Simulation summary

crystal  symmetry  case  theory  result
body-centered cubic Nb  -  -0.75% uniaxial strain along [001]  PBEsol+DMFT  long-time d-shell moment in the paramagnet (maximum over sites) 0.138 Bohr magnetons; instantaneous d-shell moment (maximum over sites) 1.744 Bohr magnetons; quasiparticle mass enhancement 1.123
orthorhombic Y2Co5Ni5  Pmmm  -  PBEsol+DMFT  long-time d-shell moment in the paramagnet (maximum over sites) 0.723 Bohr magnetons; instantaneous d-shell moment (maximum over sites) 1.571 Bohr magnetons
tetragonal Sc2Ni3MnGe4  P-4m2  -  PBEsol+DMFT  long-time d-shell moment in the paramagnet (maximum over sites) 2.235 Bohr magnetons; instantaneous d-shell moment (maximum over sites) 2.796 Bohr magnetons
orthorhombic Ti3VO8  Immm  +0.75% biaxial strain in the (100) plane  PBEsol+DMFT  long-time d-shell moment in the paramagnet (maximum over sites) 0.967 Bohr magnetons; instantaneous d-shell moment (maximum over sites) 1.541 Bohr magnetons
trigonal Pt2PdCo3  P3m1  -  PBEsol+DMFT  long-time d-shell moment in the paramagnet (maximum over sites) 1.656 Bohr magnetons; instantaneous d-shell moment (maximum over sites) 1.908 Bohr magnetons; quasiparticle mass enhancement 3.522
MoTe2  P63mc  -  PBEsol+DMFT  long-time d-shell moment in the paramagnet (maximum over sites) 0.126 Bohr magnetons; instantaneous d-shell moment (maximum over sites) 1.834 Bohr magnetons; quasiparticle mass enhancement 1.153
gamma′-Ni4N  -  +1.2% biaxial strain in the (001) plane  PBEsol+DMFT  long-time d-shell moment in the paramagnet (maximum over sites) 0.807 Bohr magnetons; instantaneous d-shell moment (maximum over sites) 1.073 Bohr magnetons
tetragonal In2ScTi5Ag4  I4/mmm  -  PBEsol+DMFT  long-time d-shell moment in the paramagnet (maximum over sites) 1.007 Bohr magnetons; instantaneous d-shell moment (maximum over sites) 1.902 Bohr magnetons; quasiparticle mass enhancement 1.583
hexagonal Mg3Y3RhAgAu  P-6  -  PBEsol+DMFT  long-time d-shell moment in the paramagnet (maximum over sites) 0.000 Bohr magnetons; instantaneous d-shell moment (maximum over sites) 1.138 Bohr magnetons; quasiparticle mass enhancement 1.006
Sr2NiO2ClI  I4mm  -  PBEsol+DMFT  long-time d-shell moment in the paramagnet (maximum over sites) 1.838 Bohr magnetons; instantaneous d-shell moment (maximum over sites) 1.883 Bohr magnetons
tetragonal Ag5Co  P4/mmm  -  PBEsol+DMFT  long-time d-shell moment in the paramagnet (maximum over sites) 1.759 Bohr magnetons; instantaneous d-shell moment (maximum over sites) 1.900 Bohr magnetons
L12 Fe3Ga  -  -  PBEsol+DMFT  long-time d-shell moment in the paramagnet (maximum over sites) 1.662 Bohr magnetons; instantaneous d-shell moment (maximum over sites) 2.260 Bohr magnetons
orthorhombic MgNi2AsP  Fmm2  -  PBEsol+DMFT  long-time d-shell moment in the paramagnet (maximum over sites) 0.043 Bohr magnetons; instantaneous d-shell moment (maximum over sites) 0.953 Bohr magnetons; quasiparticle mass enhancement 1.192
VZr2Se5S  Cm  -  PBEsol+DMFT  long-time d-shell moment in the paramagnet (maximum over sites) 1.240 Bohr magnetons; instantaneous d-shell moment (maximum over sites) 2.044 Bohr magnetons; quasiparticle mass enhancement 2.059
tetragonal Cu2Co2PtNi  P4/mmm  -  PBEsol+DMFT  long-time d-shell moment in the paramagnet (maximum over sites) 1.481 Bohr magnetons; instantaneous d-shell moment (maximum over sites) 1.824 Bohr magnetons; quasiparticle mass enhancement 4.590
TaMoS3Se  P3m1  As substituting for Se (next to 3 Ta), 1 in 6  PBEsol+DMFT  long-time d-shell moment in the paramagnet (maximum over sites) 0.071 Bohr magnetons; instantaneous d-shell moment (maximum over sites) 1.747 Bohr magnetons
RuN2  Pnnm  -  PBEsol+DMFT  long-time d-shell moment in the paramagnet (maximum over sites) 0.115 Bohr magnetons; instantaneous d-shell moment (maximum over sites) 1.465 Bohr magnetons; quasiparticle mass enhancement 1.183
orthorhombic Mn2SnPb3  Fmm2  +1.2% biaxial strain in the (001) plane  PBEsol+DMFT  long-time d-shell moment in the paramagnet (maximum over sites) 3.240 Bohr magnetons; instantaneous d-shell moment (maximum over sites) 3.447 Bohr magnetons
Zr4MoN4  I4/m  -0.75% biaxial strain in the (001) plane  PBEsol+DMFT  long-time d-shell moment in the paramagnet (maximum over sites) 0.128 Bohr magnetons; instantaneous d-shell moment (maximum over sites) 1.726 Bohr magnetons; quasiparticle mass enhancement 1.082
cubic Pd3In  Pm-3m  +1.2% biaxial strain in the (110) plane  PBEsol+DMFT  long-time d-shell moment in the paramagnet (maximum over sites) 0.034 Bohr magnetons; instantaneous d-shell moment (maximum over sites) 0.674 Bohr magnetons; quasiparticle mass enhancement 1.056
SrCu2O3  Pmmn  -1% uniaxial strain along [001]  PBEsol+DMFT  long-time d-shell moment in the paramagnet (maximum over sites) 0.790 Bohr magnetons; instantaneous d-shell moment (maximum over sites) 0.919 Bohr magnetons
tetragonal HfMn2AsP  I4mm  -  PBEsol+DMFT  long-time d-shell moment in the paramagnet (maximum over sites) 0.343 Bohr magnetons; instantaneous d-shell moment (maximum over sites) 1.872 Bohr magnetons; quasiparticle mass enhancement 1.388
TaV2N3  P4/mmm  on the lattice of TaNb2N3  PBEsol+DMFT  long-time d-shell moment in the paramagnet (maximum over sites) 0.511 Bohr magnetons; instantaneous d-shell moment (maximum over sites) 1.829 Bohr magnetons; quasiparticle mass enhancement 1.488
tetragonal Sc3CoIn2  P4/mmm  +1.2% biaxial strain in the (110) plane  PBEsol+DMFT  long-time d-shell moment in the paramagnet (maximum over sites) 0.517 Bohr magnetons; instantaneous d-shell moment (maximum over sites) 1.497 Bohr magnetons; quasiparticle mass enhancement 1.336
tetragonal NiPtAu8  P4/m  -  PBEsol+DMFT  long-time d-shell moment in the paramagnet (maximum over sites) 0.645 Bohr magnetons; instantaneous d-shell moment (maximum over sites) 1.017 Bohr magnetons
orthorhombic WMoCSi  Pmm2  -  PBEsol+DMFT  long-time d-shell moment in the paramagnet (maximum over sites) 0.095 Bohr magnetons; instantaneous d-shell moment (maximum over sites) 1.724 Bohr magnetons; quasiparticle mass enhancement 1.060
Co2Sn3Ge  Pn-3m  -  PBEsol+DMFT  long-time d-shell moment in the paramagnet (maximum over sites) 0.093 Bohr magnetons; instantaneous d-shell moment (maximum over sites) 1.330 Bohr magnetons; quasiparticle mass enhancement 1.186
monoclinic VZrS3Se  Cm  -  PBEsol+DMFT  long-time d-shell moment in the paramagnet (maximum over sites) 0.946 Bohr magnetons; instantaneous d-shell moment (maximum over sites) 1.934 Bohr magnetons; quasiparticle mass enhancement 1.780
cubic MnAl  Pm-3m  -0.5% biaxial strain in the (110) plane  PBEsol+DMFT  long-time d-shell moment in the paramagnet (maximum over sites) 2.398 Bohr magnetons; instantaneous d-shell moment (maximum over sites) 2.855 Bohr magnetons
hexagonal ScFe5  P6/mmm  +1.5% shear strain between [1-100] and [11-20]  PBEsol+DMFT  long-time d-shell moment in the paramagnet (maximum over sites) 1.586 Bohr magnetons; instantaneous d-shell moment (maximum over sites) 2.262 Bohr magnetons; quasiparticle mass enhancement 3.598
cubic Ta15Ru  Pm-3m  -  PBEsol+DMFT  long-time d-shell moment in the paramagnet (maximum over sites) 0.082 Bohr magnetons; instantaneous d-shell moment (maximum over sites) 1.524 Bohr magnetons; quasiparticle mass enhancement 1.005
trigonal Cr2WMoN4  P3m1  -  PBEsol+DMFT  long-time d-shell moment in the paramagnet (maximum over sites) 0.856 Bohr magnetons; instantaneous d-shell moment (maximum over sites) 2.045 Bohr magnetons